Computed values

With r²SCAN, we obtain for ordered Ba₀.₅Ca₀.₅Ge₂ in No. 71 a CIELAB lightness L* of 69, a colour parameter a* of 0.00, a CIE b* of -7 and a C* (CIELAB color) of 7.

Calculations on n-type carriers in Ag2 Al1 Ga1 S4 in No. 82 with r²SCAN + spin-orbit coupling yield a Seebeck coefficient at 600 K and a carrier concentration of 1e+18 cm⁻³ of -391 μV K⁻¹, a Seebeck coefficient at 600 K and a carrier concentration of 1e+19 cm⁻³ of -202 μV K⁻¹ and a Seebeck coefficient at 600 K and a carrier concentration of 1e+20 cm⁻³ of -66 μV K⁻¹.

With r²SCAN + spin-orbit coupling, we obtain for n-type carriers in As4 Pd4 Zr3 in No. 6 (remark: The undoped crystal's own electrons and holes change the coefficient by 10 μV/K or more up to 10²¹ per cm³ at 300 K, up to 10²¹ at 600 K and up to 10²¹ at 900 K, and the second set's often at heavier doping and lower temperature too. Those values, of which some even have their sign reversed, hang on the overlap, and on giving electrons and holes the same relaxation time. r2SCAN can close a real gap. HSE06 gives these bands no gap) a Seebeck coefficient at 600 K and a carrier concentration of 1e+18 cm⁻³ of 2 μV K⁻¹, a Seebeck coefficient at 600 K and a carrier concentration of 1e+19 cm⁻³ of 1 μV K⁻¹, a Seebeck coefficient at 600 K and a carrier concentration of 1e+20 cm⁻³ of -3 μV K⁻¹ and a Seebeck coefficient at 600 K and a carrier concentration of 1e+21 cm⁻³ of -29 μV K⁻¹.

Calculations on MgPd2Pt4 in C2/m with r²SCAN yield a shear modulus μ of 69.8 GPa, a Young modulus of 188 GPa, a negative ratio of transverse to axial strain of 0.35, a ρ of 15.9 g cm⁻³, a bulk modulus B of 205 GPa and a universal anisotropy index A^U of 0.84.

Calculations on a neutral arsenic vacancy in löllingite-type ruthenium diarsenide (As-rich conditions) with r²SCAN yield an energy of formation with atoms fixed at their unrelaxed positions of 4.03 eV and a change in total magnetic moment of 1 μB.

Calculations on Fe7 Ni2 in No. 164 with r²SCAN yield a CIELAB lightness L* of 81, a colour parameter a* of 1, a CIE b* of 4 and a C* (CIELAB color) of 4.

Calculations on C₅H₄N₂O₇U in No. 14 with r²SCAN+rVV10 yield a bulk elastic modulus of 34 GPa.

With r²SCAN, we obtain for Cu1 Pd1 S3 Sb1 in No. 19 an electron effective mass mn* (density of states) of 1.2 m₀, a NC (300 K) of 3.4e+19 per cm³, an energy difference between the first and second conduction bands of 0.00 eV, a valence-band hole effective mass of 1.1 m₀, a density of states effective mass of holes of 2.6 m₀ and an effective valence band density of states (300 K) of 1e+20 per cm³.